Computed values

## RbOH [#62]
r²SCAN results
volume of the conventional unit cell (Z = 4): 201.0 Å³
volume per atom: 16.75 Å³

## Bi [I41/acd]
r2SCAN+rVV10 results
volume of the conventional unit cell (32 atoms): 1010 Å³

## Ti$_{3}$VZn$_{2}$ [#65]
r²SCAN results
volume of the conventional unit cell (24 atoms): 373.2 Å³

## K$_{2}$TcBr$_{6}$ [#225]
r2SCAN+rVV10 results
volume of the conventional unit cell: 1089 Å³
number of atoms in the cell: 36

## Na3AsS4 [I-42m]
PBEsol results
volume of the conventional unit cell: 429.7 Å³
number of atoms in the cell: 16
volume per atom: 26.86 Å³

## Ti$_{2}$Pb [#194]
r²SCAN results
volume of the conventional unit cell (Z = 2): 114.4 Å³
volume per atom: 19.07 Å³

## Ca$_{2}$HfZrO$_{6}$ [#225]
LAK results
volume of the conventional unit cell: 557.3 Å³
number of formula units Z: 4

## Ti$_{2}$Co$_{3}$NiAl$_{10}$ [#38]
PBEsol results
volume of the conventional unit cell: 431.9 Å³
number of atoms in the cell: 32

## HfZr$_{3}$O$_{8}$ [#1]
MACE-MPA-0+D3(BJ) (machine-learned potential) results
volume of the conventional unit cell: 137.8 Å³
number of formula units Z: 1

## Pb4Zr2Sb2O13 [Imm2]
PBEsol results
volume of the conventional unit cell (Z = 2): 607.8 Å³
volume per atom: 14.47 Å³

## Ba6InSi2 [Immm]
r²SCAN results
volume of the conventional unit cell: 1537 Å³
number of formula units Z: 4
volume per atom: 42.69 Å³

## Li$_{6}$Bi$_{7}$Te$_{14}$ [#164]
r2SCAN+rVV10 results
volume of the conventional unit cell (27 atoms): 803.5 Å³